Computed values

crystal & symmetry & theory & remark & result \\
\hline
VCr2LiO7 & P1 & r2SCAN+U & - & net magnetic moment 4.00 μB/formula unit \\
L10 NiMn & - & rMS-RPBEl & - & total spin moment per formula unit 0.02 μB \\
Ni2Co2FeAl3 & I4mm & PBEsol & another spin order may be lower & magnetic moment per formula unit 4.98 μB \\
Cs2Zn2F7 & Cmmm & r2SCAN & - & magnetic moment 0.00 μB per formula unit \\
SnSmO & P4/nmm & SCAN+rVV10 & another spin order may be lower & M_tot 5.24 μB per formula unit \\
Mn2C & I4/mcm & MS1 & another spin order may be lower & total spin moment 2.26 μB/formula unit \\
BaRh2B2 & I4/mmm & PBE & - & total magnetic moment 0.00 μB per formula unit \\
Gd2CuO4 & I4/mmm & LDA & in its own antiferromagnetic order & total magnetic moment per formula unit 0.00 μB \\
Cu2Ta2CS2 & P-3m1 & r2SCAN & - & magnetic moment 0.00 μB/formula unit \\
double perovskite NbHoBa2O6 & - & r2SCAN & other calculations of this phase find no net moment & total magnetic moment per formula unit 4.0 μB \\
AlGaO3 & Pnma & r2SCAN & - & total spin moment 0.00 μB per formula unit \\
Mn2YCP & Cmcm & r2SCAN & - & net moment 0.00 μB/formula unit \\
Li5BrCl4 & Cmcm & PBE & - & total spin moment per formula unit 0.00 μB \\
MnLiCl3 & R-3 & HSE06 & other calculations of this phase find no net moment & magnetic moment 5.0 μB per formula unit \\
AlGa2Mg2 & I4/mmm & r2SCAN & - & net magnetic moment 0.00 μB per formula unit \\
MnSO4 & Cmcm & PBE0 & in its own antiferromagnetic order & magnetic moment 0.00 μB per formula unit \\